Tb2S3 (Pnma), interstitial Tb, in the growth that favours it most | r2SCAN with HSE06 band edges (remark: further charges may be stable) | energy of formation for net charge +3 with the electron chemical potential at the VBM: -0.92 eV | energy of formation for net charge +2 with the electron chemical potential at the VBM: 0.23 eV | energy of formation for net charge +1 with the electron chemical potential at the VBM: 1.47 eV | energy of formation for net charge 0 with the electron chemical potential at the VBM: 2.77 eV
Al1 B2 P3 (P3m1), at 10 GPa | mTASK | density of states N(E) averaged over approximately E$_F$ ± 0.4 eV: 0.104 states/eV per atom
ScMgZr4 (P21/m) | r2SCAN | density of states at the Fermi level: 1.33 per eV per atom
Ni$_2$PtSi$_4$ (nickel platinum silicide) (R-3m) | r2SCAN | DOS at E$_F$ with SOC: 0.25 per eV per atom | atomization energy per atom with SOC: 5.17 eV/atom
As1 Ca3 Cl3 (Pm-3m), substitutional La impurity at the Ca site | r2SCAN+rVV10 with HSE06 band edges (remark: further charges may be stable) | number of unpaired electrons in the +1 charge state: 0.00 | number of unpaired electrons in the 0 charge state: 1
ordered Zr$_{0.75}$Ti$_{0.25}$N (Cmmm), neutral H interstitial defect, 32-atom cell, from the pure elements | OFR2 (remark: doubtful: it includes the strain energy of another functional's geometry) | formation energy E$_f$: 1.30 eV
Sr$_2$FeN$_2$ (strontium iron nitride) (P-1) | r2SCAN | occupation n_3d per Fe atom: 6.4 | occupied Fe 3d band center relative to the valence band maximum: -2.79 eV | occupation n_2p per N atom: 4.6 | occupied N 2p band center relative to the valence band maximum: -2.87 eV
Im-3m chromium (110)/F-43m titanium nickel tin (110) interface | r2SCAN+rVV10 | shortest distance across the interface: 2.55 Å | interface dipole barrier: 0.59 eV
intermetallic Ni$_2$ZrIn (Pmma) | r2SCAN | optical absorption per unit volume of a small spherical particle in water between 400 and 700 nm: 15 μm²/μm³ | optical absorption per unit volume of a small spherical particle in water between 700 and 1350 nm: 4.1 μm²/μm³
intermetallic YScInGa (F-43m) | r2SCAN+D3(BJ) | density of states N(E) averaged over approximately E$_F$ ± 0.2 eV: 0.482 states/eV per atom | mean carrier speed at the Fermi energy: 4.119 10⁵ m/s
PdIn$_6$Ga$_2$O$_8$ (palladium indium gallium oxide) (Fm-3m), holes | r2SCAN + SOC (remark: The undoped crystal's own electrons and holes change the coefficient by 10 μV/K or more up to 10¹⁸ per cm³ at 900 K, and the second set's often at heavier doping and lower temperature too. Those values hang on the gap, and on giving electrons and holes the same relaxation time. r2SCAN usually makes a gap too narrow. HSE06 gives these bands a gap of 1.86 eV; The holes are so heavy that they may hop rather than move in bands, which the calculation assumes) | thermopower at 300 K for a doping level of 1e+18 cm⁻³: 864 μV/K | thermopower at 300 K for a doping level of 1e+19 cm⁻³: 666 μV/K | thermopower at 300 K for a doping level of 1e+20 cm⁻³: 467 μV/K | thermopower at 300 K for a doping level of 1e+21 cm⁻³: 268 μV/K
Ba$_2$Cu$_3$P$_4$ (barium copper phosphide) (Ibam) | HSE06 + SOC | undoped Seebeck coefficient at 300 K in the density-of-states scattering model: -20 μV/K | undoped Seebeck coefficient at 600 K in the density-of-states scattering model: -27 μV/K | undoped Seebeck coefficient at 900 K in the density-of-states scattering model: -31 μV/K
Mg2 P4 Si1 Sn1 (I-4), substitutional O impurity at the P site | r2SCAN with HSE06 band edges | number of unpaired electrons in the +1 charge state: 0.00 | number of unpaired electrons in the 0 charge state: 1 | number of unpaired electrons in the -1 charge state: 0.00
YIrSi (yttrium iridium silicide) (Pnma), (001) slab, top layer Y, then Si | r2SCAN | work function: 2.58 eV
HgBeSe2 (I-42d), (101) surface, ending in half a plane of Se over Hg | r2SCAN | occupied surface-state level above the bulk VBM: 0.65 eV | half the trace of the surface stress tensor (tensile positive): 0.0 N/m
YSc$_3$Se$_6$ (yttrium scandium selenide) (P2$_1$/m), Y vacancy | r2SCAN with HSE06 band edges | acceptor ionization energy (0/-): 0.03 eV | (0/-) charge transition level below the CBM: 1.14 eV | (-/3-) charge transition level above the VBM: 0.41 eV | (-/3-) charge transition level below the CBM: 0.76 eV
amorphous Si45Ba29Al17B9 oxide | r2SCAN (remark: a learned potential made the glass) | static relative permittivity: 8.14
C3 N1 (C2/m) | r2SCAN+rVV10 | average volume per atom: 8.2 A^3/atom
SrGd$_2$O$_4$ (strontium gadolinium oxide) (Pnma) | r2SCAN shifted to the HSE06 gap | optical absorption edge at 1 μm⁻¹ (direct transitions only): 5.28 eV | calculated optical absorption onset relative to E$_g$: 0.21 eV | optical absorption edge at 10 μm⁻¹ (direct transitions only): 5.87 eV | 589 nm absorption coefficient due to k-conserving transitions: 0.00 per μm | ideal solar cell efficiency η (thickness L = 0.5 μm, direct absorption): 0.0 %
Mg$_2$CdHgSe$_4$ (magnesium cadmium mercury selenide) (Pm) | PBEsol | CBM effective mass: 0.12 m_0
Cu1 In3 P2 Te2 (P-4m2), substitutional N impurity at the Te site, in the growth that favours it most | r2SCAN+rVV10 with HSE06 band edges (remark: further charges may be stable) | energy of formation for net charge 0 with the electron chemical potential at the VBM: 2.88 eV | energy of formation for net charge -1 with the electron chemical potential at the VBM: 3.21 eV
C$_6$H$_6$AgBF$_4$N$_4$ (Pc), holes | r2SCAN + SOC | thermopower at 900 K for a doping level of 1e+18 cm⁻³: 735 μV/K | thermopower at 900 K for a doping level of 1e+19 cm⁻³: 536 μV/K | thermopower at 900 K for a doping level of 1e+20 cm⁻³: 339 μV/K | thermopower at 900 K for a doping level of 1e+21 cm⁻³: 150 μV/K
Ba2HOBr (P3m1), at 600 K | r2SCAN+rVV10 | a-axis κ$_{ph}$ within one 100 nm crystallite: 1.8 W m-1 K-1 | lattice thermal conductivity along the b axis within a single 100 nm grain: 1.8 W m-1 K-1 | intragranular κ$_{lat}$ along the c axis (grain size 100 nm): 1.3 W m-1 K-1
Al2S3 (I41/amd), S on Al's site, site 16h at 0 0.02 0.67, in the growth that favours it most | r2SCAN with HSE06 band edges | formation energy (E$_F$ = E$_g$/2): 1.74 eV
cubic Laves phase LuCo$_2$ | r2SCAN | real relative permittivity (n² − k²) at 633 nm: -0.51 | imaginary part of the relative permittivity at 633 nm: 24
Be1 Cu2 S4 Si1 (I-42m) | r2SCAN+D3(BJ) | calculated VBM–CBM gap: 1.83 eV
TiCuAl (P4/nmm), on the lattice of VCuAl | r2SCAN+SOC | density of states N(E) averaged over approximately E$_F$ ± 0.2 eV: 0.699 states/eV per atom
intermetallic NbGa$_2$Al (I4/mmm) | r2SCAN | magnitude of C$_Q$(Ga): 17.9 MHz | frequency of the uppermost Ga NQR line: 8.93 MHz | EFG V$_{zz}$ (Al): 4.22 ×10²¹ V/m² | EFG asymmetry parameter η at the Al site: 0.00 | magnitude of C$_Q$(Al): 15.0 MHz | frequency of the uppermost Al NQR line: 4.49 MHz
Pt$_2$Se$_3$ (platinum selenide) (R-3m) | r2SCAN+rVV10 | shear modulus: 34.5 GPa | modulus of elasticity in tension: 86.7 GPa | Poisson's ratio: 0.26 | crystallographic density D$_x$: 10.3 g/cm3 | inverse volume compressibility: 43.9 GPa | universal anisotropy index A^U: 2.9
glassy germanium-arsenic-selenium (44 at.% Ge, 21 at.% As and 35 at.% Se) | r2SCAN+rVV10 (remark: a learned potential made the glass) | dens.: 4.812 g/cm3 | modulus of elasticity in tension: 35.281 GPa | mean number of nearest neighbours: 3.090 | mean bond distance: 2.461 Å | formation energy per atom: -0.042 eV/atom
RbMnBi (P4/nmm) | r2SCAN+rVV10 | in-plane electron effective mass m*$_{ab}$: 0.14 m_0 | electron effective mass along c: 0.18 m_0
olivine cobalt orthosilicate | r2SCAN | Co spin moment: 2.58 Bohr magnetons [measured: ordered moment 3.35 μB (single crystal, for Co, Co2 site (4c), neutron diffraction)]